Simulation summary

Compound  Space group  Functional  Remark  Result
Sr3CaN2I2  Cm, #8  r2SCAN  -  volume of the conventional unit cell 416.0 Å³; number of formula units Z 2
CuO2  Cmcm, #63  r²SCAN+D3(BJ)  -  volume of the conventional unit cell 108.9 Å³; number of atoms in the cell 12
H3OCl  R3m, #160  rVV10  doubtful: two programs disagree under rVV10  volume of the conventional unit cell (hexagonal axes) 165.7 Å³; number of atoms in the cell 15; volume per atom 11.05 Å³
In9B  P-1, #2  r2SCAN  -  volume of the conventional unit cell 1993 Å³; number of atoms in the cell 80
La2GaSe  R-3m  SOGGA  -  volume of the conventional unit cell (hexagonal axes) 339.2 Å³; number of atoms in the cell 12
SnPb3Se2Te2  Pm  r2SCAN  -  volume of the conventional unit cell 260.5 Å³; number of atoms in the cell 8
Ba2Sn3O8  C2/m, #12  r2SCAN  -  volume of the conventional unit cell 421.6 Å³; number of atoms in the cell 26; volume per atom 16.21 Å³
Ba5Pt2Cd  I4/mcm  r2SCAN  -  volume of the conventional unit cell 1216 Å³; number of atoms in the cell 32
Mg3Pt6CoNi2  C2/m  PBEsol  -  volume of the conventional unit cell 333.8 Å³; number of atoms in the cell 24
rocksalt NbN  -  MS2  -  volume of the conventional unit cell (Z = 4) 84.63 Å³; volume per atom 10.58 Å³
GaAlP2  P-4m2  GFN1-xTB (tight binding)  -  volume of the conventional unit cell 87.64 Å³; number of atoms in the cell 4; volume per atom 21.91 Å³
SnWO5  Pm, #6  PET-OMat-S (machine-learned potential)  -  volume of the conventional unit cell 99.63 Å³; number of atoms in the cell 7; volume per atom 14.23 Å³
La2PtAuZn4  Amm2  r2SCAN  -  volume of the conventional unit cell 322.4 Å³; number of atoms in the cell 16
Nb2VGe6  C222, #21  r2SCAN  -  volume of the conventional unit cell 281.5 Å³; number of formula units Z 2; volume per atom 15.64 Å³
Pd2GeSi  Pmc2_1, #26  SevenNet-0 (machine-learned potential)  -  volume of the conventional unit cell 125.9 Å³; number of atoms in the cell 8; volume per atom 15.74 Å³
OsAsP  Pbca, #61  r2SCAN  -  volume of the conventional unit cell (24 atoms) 395.8 Å³; volume per atom 16.49 Å³
ZrHfO4  P2_1/c, #14  MACE-MPA-0+D3(BJ) (machine-learned potential)  -  volume of the conventional unit cell 154.3 Å³; number of formula units Z 2
Ti2NbRuN4  P-6m2, #187  PET-OMat-S (machine-learned potential)  -  volume of the conventional unit cell 82.53 Å³; number of atoms in the cell 8
NOBr  Pnma, #62  LDA  -  volume of the conventional unit cell 198.0 Å³; number of formula units Z 4
CaVO2  R-3m, #166  r²SCAN+U  -  volume of the conventional unit cell (hexagonal axes, Z = 3) 139.3 Å³; volume per atom 11.61 Å³
ZnS  P4_2/mnm, #136  r2SCAN  -  volume of the conventional unit cell 164.6 Å³; number of atoms in the cell 8
Ag3Sb  Pm-3m, #221  PET-OMat-S (machine-learned potential)  -  volume of the conventional unit cell (4 atoms) 78.87 Å³
C4O2Se4  P21/c  r²SCAN+D4  -  volume of the conventional unit cell (20 atoms) 383.2 Å³
CoAg  P-6m2  PBEsol  -  volume of the conventional unit cell 27.51 Å³; number of formula units Z 1